r²SCAN+rVV10 run on Cs2AmCl4 in I4/mmm, no. 139 finished: electrons per atom (filled shells, Cs 5p) = 6.0, band centre from the valence band top (filled shells, Cs 5p) = -10.51 eV, electrons per atom (filled shells, Am 6d) = 1.1, band centre from the valence band top (filled shells, Am 6d) = -5.86 eV, electrons per atom (filled shells, Am 5f) = 7.0, band centre from the valence band top (filled shells, Am 5f) = -0.29 eV
r2SCAN meta-GGA run on Ag2Cd2Te3 in R-3m finished: magnetic moment = 0.00 μB per atom
r²SCAN+U run on Rb2UTaO6 in Fm-3m finished: mean Bader charge (Rb) = 0.83 e, mean Bader charge (U) = 2.85 e, mean Bader charge (Ta) = 3.02 e, mean Bader charge (O) = -1.26 e
r2SCAN meta-GGA run on LaSc5In4 in P4/mmm finished: nearest neighbours (Sc–In) = 3.07 Å, nearest neighbours (La–La) = 3.36 Å
DFT (PBEsol) run on Pt3Pd3Ag3CdIn2 in Cmm2, no. 35 finished: lowest optical phonon at the zone centre (negative if imaginary) = 68.17 cm⁻¹
HSE06+SOC run on In0.5Al0.5As0.3125P0.6875/In0.1875Al0.0625Ga0.75As0.75P0.25, coherently strained to (110)-oriented GaAs finished: electron barrier from the first layer into the second = -0.0839 eV, hole barrier from the first layer into the second = -0.373 eV, computed first layer's gap = 1.88 eV, computed second layer's gap = 1.42 eV
r2SCAN meta-GGA run on Mg3RhSn in Cmcm, no. 63 finished: states at the Fermi level = 0.40 per eV per atom
r2SCAN meta-GGA run on AcPt3Zn2 in P6/mmm, no. 191 finished: volume = 18.5 Å³ per atom
DFT-LDA run on Ta3Au in P4/mmm, no. 123 finished: density of states within about 0.2 eV of the Fermi level = 0.871 states/eV per atom, mean Fermi velocity = 3.998 10⁵ m/s
r²SCAN+SOC run on ZrSnS3 in P2_1/m, no. 11 finished: valence spin splitting = 0.00 meV, valence spin splitting coefficient α = 0.00 eV Å, conduction spin splitting = 0.00 meV, conduction spin splitting coefficient α = 0.00 eV Å
r2SCAN meta-GGA run on Ru2TaAl in P4/mmm finished: width of hyperbolic range = 0.00 eV, mean interband ε2 from 800 to 2500 nm = 18
r2SCAN meta-GGA run on L10 TaIr finished: density = 19.58 g/cm³, cohesive energy = 8.19 eV/atom, states at Fermi level = 0.679 per eV per atom
r²SCAN+rVV10 run on P4/mmm Sr2Nb5O9(001) on Pnma Nd2S3(101) (remark: this method failed a lab check: work of separation) finished: work of separation = 1.34 J/m²
r2SCAN meta-GGA run on ThPa2Pu3P6 in C2/m finished: site moments (Pa) = 0.04 μB
r2SCAN meta-GGA run on ordered Hf0.75Zr0.25O2 in P1, no. 1 finished: highest mode slope = 3.2 cm-1/GPa, highest mode Gruneisen parameter = 0.95, least Gruneisen parameter of modes from 50 cm-1 = 0.79, bulk modulus = 218 GPa
HSEsol run on (100)-oriented Fe3C-type Pt3Si surface, 13.8 Å film finished: density of states within about 0.2 eV of the Fermi level = 0.263 states/eV per atom